Simulation summary

r2SCAN predicts that tetragonal Ta₅GaSn₂ (I4/mcm, #140) has a volume of the unit cell (32 atoms) of 579.2 Å³ and a volume per atom of 18.10 Å³.
PBEsol predicts that orthorhombic ordered Ga₀.₂₅In₀.₇₅P₀.₅Sb₀.₅ (Amm2, #38) has a volume of the unit cell (16 atoms) of 452.7 Å³.
r2SCAN gives Ag2PdH4 (I4/mmm) a unit cell volume of 149.4 Å³ and a number of atoms in the cell of 14.
r2SCAN predicts that rhombohedral Sc₄MgRh₂Pd (R3̄m, #166) has a unit cell volume (hexagonal axes) of 432.2 Å³ and a number of formula units Z of 3.
r²SCAN-L gives epsilon-Ag3Sn (Pmmn) a volume of the unit cell (8 atoms) of 154.4 Å³.
r2SCAN predicts that tetragonal ScTi₂InN (P4/mmm, #123) has a unit cell volume of 78.55 Å³ and a number of atoms in the cell of 5.
r2SCAN predicts that Cs2LiSbCl6 (Fm-3m) has a unit-cell volume of 1157 Å³, a number of formula units Z of 4 and a volume per atom of 28.92 Å³.
r2SCAN predicts that tetragonal ZrSnTe (P4/nmm, #129) has a cell volume (Z = 2) of 147.3 Å³.
HSE12s predicts that orthorhombic CaHf₂Ir₂ (Fmmm, #69) has a unit-cell volume (Z = 4) of 440.0 Å³.
r2SCAN predicts that triclinic SrAu₂SiTe₃Se (P1, #1) has a volume of the unit cell (8 atoms) of 251.3 Å³.
PBE gives orthorhombic HfNb₂Zr₃Zn₆ (Cmm2, #35) a unit cell volume of 428.4 Å³, a number of formula units Z of 2 and a volume per atom of 17.85 Å³.
r2SCAN predicts that rhombohedral RuPt₂Al₄ (R3̄m, #166) has a volume of the unit cell (hexagonal axes, 21 atoms) of 316.5 Å³.
PBEsol gives TaVF (Cm) a unit cell volume (6 atoms) of 80.08 Å³.
PBEsol predicts that tetragonal CoNiAl₂ (P4/mmm, #123) has a cell volume (Z = 1) of 46.00 Å³.
SCAN gives simple cubic Sb a cell volume V (1 atom) of 29.32 Å³.
PET-OMat-S (machine-learned potential) gives hexagonal Mn₃Ni (P6₃/mmc, #194) a unit-cell volume (8 atoms) of 85.62 Å³ and a volume per atom of 10.70 Å³.
SevenNet-0 (machine-learned potential) predicts that InBAl2Sb3P (Amm2) has a cell volume (32 atoms) of 815.7 Å³ and a volume per atom of 25.49 Å³.
MACE-MPA-0 (machine-learned potential) predicts that tetragonal ordered Ti₃RuZn₀.₅Cd₁.₅ (I4mm, #107) (remark: doubtful: it relaxed to a cell whose proportions differ from the given one's by over 8%) has a cell volume of 409.8 Å³ and a number of atoms in the cell of 24.
MACE-MPA-0 (machine-learned potential) gives orthorhombic TiSnSi₂O₈ (Pmmm, #47) a unit-cell volume of 118.4 Å³ and a number of formula units Z of 1.
r²SCAN+D3(BJ) predicts that K5H4F (R-3m) has a unit-cell volume (hexagonal axes, Z = 3) of 631.5 Å³.
PET-OMat-S (machine-learned potential) predicts that Bi2MoO6 (I-42m) has a volume of the conventional unit cell (Z = 2) of 288.9 Å³.
r²SCAN+U gives monoclinic K₂FeGeSi₂O₉ (P2₁/m, #11) a cell volume V (Z = 2) of 393.3 Å³.
r2SCAN predicts that cubic Fe₃Co₂Al₈ (I4̄3m, #217) has a volume of the conventional unit cell of 672.4 Å³ and a number of formula units Z of 4.
HSE06 gives monoclinic SrAuSi₂P₃ (P2₁/m, #11) a volume of the unit cell (Z = 2) of 313.0 Å³.